Computed values

* C5H3AgBrNO3S (space group C2/c, No. 15): r2SCAN+rVV10 quadrupole coupling size (Br) 570 MHz, highest NQR line (Br) 286 MHz
* MnPbSrCl6 (space group P-31c, No. 163): r2SCAN+U+rVV10 quadrupole coupling size (Cl) 14.8 MHz, highest NQR line (Cl) 8.08 MHz
* CoZrHf2 (space group P4/mmm, No. 123): r2SCAN quadrupole coupling size (Zr) 0.943 MHz, highest NQR line (Zr) 0.283 MHz, field gradient Vzz (Co) -1.72 ×10²¹ V/m², field gradient's asymmetry (Co) 0.00, quadrupole coupling size (Co) 17.5 MHz, highest NQR line (Co) 3.75 MHz
* Ni(NH2SO3)2·4H2O (space group P-1, No. 2): r2SCAN+U+rVV10 quadrupole coupling size (Ni) 6.98 MHz, highest NQR line (Ni) 3.95 MHz, field gradient Vzz (S) 3.04 ×10²¹ V/m², field gradient's asymmetry (S) 0.12, quadrupole coupling size (S) 5.10 MHz, highest NQR line (S) 2.56 MHz
* VCuF6 (space group I4/mmm, No. 139): r2SCAN quadrupole coupling size (V) 5.34 MHz, highest NQR line (V) 1.14 MHz
* VO5As (space group Cc, No. 9): r2SCAN quadrupole coupling size (As) 25.2 MHz, highest NQR line (As) 13.8 MHz
* CrLiP2O7 (space group P21, No. 4): r2SCAN+U quadrupole coupling size (Cr) 4.61 MHz, highest NQR line (Cr) 2.47 MHz
* CrNiK2Se4 (space group Fddd, No. 70): r2SCAN+rVV10 quadrupole coupling size (Ni) 5.93 MHz, highest NQR line (Ni) 2.98 MHz, field gradient Vzz (Cr) 0.36 ×10²¹ V/m², field gradient's asymmetry (Cr) 0.18, quadrupole coupling size (Cr) 1.32 MHz, highest NQR line (Cr) 0.665 MHz
* Ru5Sc2B2Sb (space group P4/mbm, No. 127): r2SCAN quadrupole coupling size (B) 0.089 MHz, highest NQR line (B) 0.045 MHz, field gradient Vzz (Sb) 17.0 ×10²¹ V/m², field gradient's asymmetry (Sb) 0.00, quadrupole coupling size (Sb) 223 MHz, highest NQR line (Sb) 67.0 MHz
* Ga3Zn9Cr2 (space group P-3m1, No. 164): r2SCAN quadrupole coupling size (Ga) 39.6 MHz, highest NQR line (Ga) 20.0 MHz
* Ru2GaAl (space group P4/mmm): r2SCAN quadrupole coupling size (Ga) 1.85 MHz, highest NQR line (Ga) 0.924 MHz, field gradient Vzz (Al) 0.19 ×10²¹ V/m², field gradient's asymmetry (Al) 0.00, quadrupole coupling size (Al) 0.691 MHz, highest NQR line (Al) 0.207 MHz
* ZnSrS2 (space group Pnma, No. 62): r2SCAN quadrupole coupling size (Zn) 17.7 MHz, highest NQR line (Zn) 5.32 MHz